Calculated properties

Sr2La2MgIn3 in R3m by PET-MAD-S 1.6 (machine-learned potential) → volume of the unit cell (hexagonal axes, 24 atoms) 769.3 Å³
monoclinic Ga₃Al₂PSbAs₃ in Cm by GGA-PBE → volume of the unit cell 485.5 Å³, number of formula units Z 2
orthorhombic Sc₃HfZr₂Ru₆ in Immm by HSE → volume of the unit cell 396.9 Å³, number of formula units Z 2, volume per atom 16.54 Å³
tetragonal KAuSeS in I4/m by r²SCAN → volume of the unit cell (32 atoms) 844.1 Å³, volume per atom 26.38 Å³
TiSnO4 in Cmmm by rigid-ion Morse (force field) → volume of the unit cell 134.4 Å³, number of atoms in the cell 12
tetragonal Al₆PAs₅ in P-4m2 by r²SCAN → volume of the unit cell (12 atoms) 269.7 Å³
Ti2TaNbRu4 in P4/mmm by PET-MAD-S 1.6 (machine-learned potential) → volume of the unit cell 122.4 Å³, number of atoms in the cell 8, volume per atom 15.30 Å³
rhombohedral MoS₂ by LDA → volume of the unit cell (hexagonal axes) 151.5 Å³, number of formula units Z 3
BaSrBiBr in R-3m by PET-OMAD-S (machine-learned potential) → volume of the unit cell (hexagonal axes, 24 atoms) 982.5 Å³
cubic Sr₂CaMoO₆ in Fm-3m by r²SCAN → volume of the unit cell (40 atoms) 563.0 Å³
trigonal Ti₂STe₃ in P3m1 by optB88-vdW → volume of the unit cell 159.2 Å³, number of atoms in the cell 6
Pb2SSe in P4/mmm by SevenNet-l3i5 (machine-learned potential) → volume of the unit cell 114.3 Å³, number of atoms in the cell 4
monoclinic BiScCl₆ in C2 by r²SCAN → volume of the unit cell 486.2 Å³, number of formula units Z 2
tetragonal BaPbSn₂Se₆ in P4/mmm by GGA-PBEsol → volume of the unit cell 287.6 Å³, number of formula units Z 1
V5Ga2C3 in R-3m by GGA-PBEsol → volume of the unit cell (hexagonal axes) 330.3 Å³, number of formula units Z 3
tetragonal Ni₈Ga in I4/mmm by GGA-PBEsol → volume of the unit cell (18 atoms) 191.3 Å³, volume per atom 10.63 Å³